Simulation summary

Pb2SnO4 (space group P42/mbc), at 600 K by r²SCAN → cubic anharmonic force as a percentage of the harmonic force at classical thermal displacements 24, percentage contribution of four-phonon processes to the scattering of heat-carrying phonons 21, coherence contribution to lattice thermal conductivity in percent 22
La2O2(O2) (space group No. 12), evaluated at temperature T = 600 K by r²SCAN → cubic anharmonic force as a percentage of the harmonic force at classical thermal displacements 26, percentage contribution of four-phonon processes to the scattering of heat-carrying phonons 9, coherence contribution to lattice thermal conductivity in percent 7
Sr2ZnN2 (space group No. 139), evaluated at temperature T = 600 K by r²SCAN → cubic anharmonic force as a percentage of the harmonic force at classical thermal displacements 26, percentage contribution of four-phonon processes to the scattering of heat-carrying phonons 13, coherence contribution to lattice thermal conductivity in percent 7
BaPtRuO6 (space group No. 149), evaluated at temperature T = 300 K by r²SCAN → cubic anharmonic force as a percentage of the harmonic force at classical thermal displacements 16, percentage contribution of four-phonon processes to the scattering of heat-carrying phonons 8, coherence contribution to lattice thermal conductivity in percent 4
GaAl2Te3 (space group No. 12), evaluated at temperature T = 300 K by r2SCAN+rVV10 → cubic anharmonic force as a percentage of the harmonic force at classical thermal displacements 18, percentage contribution of four-phonon processes to the scattering of heat-carrying phonons 9, coherence contribution to lattice thermal conductivity in percent 1
Ti3Pt4Sb4 (space group No. 121), evaluated at temperature T = 600 K by r²SCAN → cubic anharmonic force as a percentage of the harmonic force at classical thermal displacements 21, percentage contribution of four-phonon processes to the scattering of heat-carrying phonons 7, coherence contribution to lattice thermal conductivity in percent 2
Zn2InPN4 (space group No. 31), evaluated at temperature T = 600 K by r²SCAN → cubic anharmonic force as a percentage of the harmonic force at classical thermal displacements 20, percentage contribution of four-phonon processes to the scattering of heat-carrying phonons 8, coherence contribution to lattice thermal conductivity in percent 2
Ce3AgGeS7 (space group No. 173), evaluated at temperature T = 300 K by r²SCAN → cubic anharmonic force as a percentage of the harmonic force at classical thermal displacements 18, percentage contribution of four-phonon processes to the scattering of heat-carrying phonons 8, coherence contribution to lattice thermal conductivity in percent 11
BaGe2P2 (space group No. 105), evaluated at temperature T = 600 K by r²SCAN → cubic anharmonic force as a percentage of the harmonic force at classical thermal displacements 26, percentage contribution of four-phonon processes to the scattering of heat-carrying phonons 15, coherence contribution to lattice thermal conductivity in percent 16
wadeite-type Rb2SnSi3O9, evaluated at temperature T = 600 K by r²SCAN → cubic anharmonic force as a percentage of the harmonic force at classical thermal displacements 20, percentage contribution of four-phonon processes to the scattering of heat-carrying phonons 26, coherence contribution to lattice thermal conductivity in percent 43
C-type Yb2Si2O7, evaluated at temperature T = 600 K by r²SCAN → cubic anharmonic force as a percentage of the harmonic force at classical thermal displacements 19, percentage contribution of four-phonon processes to the scattering of heat-carrying phonons 21, coherence contribution to lattice thermal conductivity in percent 11
SrPO3F (space group No. 14), evaluated at temperature T = 600 K by r²SCAN → cubic anharmonic force as a percentage of the harmonic force at classical thermal displacements 20